First-principles data

formula & symmetry & theory & result & expt. \\
\hline
monoclinic BiCoGeO5 & P21/c, no. 14 & r2SCAN+U+rVV10 & largest atomic moment 2.95 μB; magnetisation 0.00 T; lead of parallel spins over the best other order -28 meV per magnetic atom & - \\
trigonal Cd4Zn2STe5 & P3m1, no. 156 & r2SCAN meta-GGA & calculated smallest direct gap 0.617 eV & - \\
fcc elemental iron & - & r2SCAN meta-GGA & log moment slope with log volume 0.42; hydrostatic bulk modulus 173 GPa & bulk modulus = 127 GPa (fcc, zero-pressure value from linear pressure fit, synchrotron X-ray diffraction) \\
monoclinic Pt6Ge5 & P21/m, no. 11 & r2SCAN meta-GGA & nearest neighbours (Pt–Ge) 2.41 Å & - \\